Simulation summary

[DFT-HSE06] orthorhombic ordered Cu2Se2.5S0.5 in #59: calculated bandgap = 0.00 eV
[DFT-PBEsol] rhombohedral AgCoLa2 in #166: calculated bandgap = 0.00 eV
[DFT-HSE06] rhombohedral HfN2Sc2 in #166: calculated bandgap = 0.00 eV
[DFT-HSE06] TaCo3 in Fmmm: calculated bandgap = 0.00 eV
[r²SCAN+D3(BJ)] tetragonal C8H32N4O16P4 in #82, at 1 GPa: calculated bandgap = 6.30 eV
[DFT-HSE06] rhombohedral Cl6GaIn2Tl in #146: calculated bandgap = 3.01 eV
[DFT-HSE06] tetragonal IrSc5Zn4 in #123: calculated bandgap = 0.00 eV
[GW (G0W0@r²SCAN)] orthorhombic dicalcium stannide: calculated bandgap = 0.59 eV; vs experimental value: band gap 0.9 eV (298 K, from conductivity slope or optical absorption edge, not stated which)
[DFT-HSE06] triclinic CuF12Ta2 in #2: calculated bandgap = 4.98 eV
[DFT-HSE06] Ag2Te2O5 in Ima2: calculated bandgap = 3.11 eV
[MS1] Cd2SSe in R3m, +3% biaxial strain in the (0001) plane, other dimensions held: calculated bandgap = 1.02 eV
[r²SCAN+rVV10] hexagonal Se8Ta5 in #194: calculated bandgap = 0.00 eV
[r²SCAN+U] trigonal F9Rb3VZn2 in #164: calculated bandgap = 1.98 eV
[DFT-r2SCAN] trigonal O9Sn4Sr in #150: calculated bandgap = 2.47 eV
[DFT-PBEsol] TiNbW2Al12 in Pmmm, +1.5% uniaxial strain along [100]: calculated bandgap = 0.00 eV
[HISS] orthorhombic CoCuTiW in #47, uniaxially strained by +2% along [001]: calculated bandgap = 0.00 eV